First-principles data

- Dy2Pt4Ga3 (R-3m, rhombohedral): r²SCAN volume of the unit cell (hexagonal axes) 522.5 Å³, number of atoms in the cell 27
- NbWRe2Te8 (Pmm2): r²SCAN+rVV10 volume of the unit cell (Z = 1) 310.1 Å³
- GaAl3Se6 (R-3): SevenNet-l3i5 (machine-learned potential) volume of the unit cell (hexagonal axes) 665.4 Å³, number of formula units Z 3
- Ni3ZnN (Pm-3m, cubic): r²SCAN volume of the unit cell 51.65 Å³, number of atoms in the cell 5
- InTlTeSe (Ima2, orthorhombic): SevenNet-l3i5 (machine-learned potential) volume of the unit cell (16 atoms) 523.0 Å³
- Mn4Co8Ge3Si (R-3m, rhombohedral): PET-OMat-S (machine-learned potential) volume of the unit cell (hexagonal axes) 559.0 Å³, number of formula units Z 3
- MgHgZn2Te4 (Amm2, orthorhombic): CHGNet 0.3.0+D3(BJ) (machine-learned potential) volume of the unit cell 494.8 Å³, number of formula units Z 2, volume per atom 30.92 Å³
- Ga4AsN3 (P-43m, cubic): r²SCAN volume of the unit cell (Z = 1) 110.6 Å³, volume per atom 13.83 Å³